Simulation summary

AuLi$_7$N$_2$ (space group No. 65) by r²SCAN -> mean Bader basin volume (Li) 3.6 Å³, mean Bader basin volume (Au) 43.8 Å³, mean Bader basin volume (N) 29.4 Å³
ZrHf$_4$Sc$_4$ (space group No. 12) by r²SCAN -> mean Bader basin volume (Sc) 16.2 Å³, mean Bader basin volume (Hf) 31.1 Å³, mean Bader basin volume (Zr) 20.8 Å³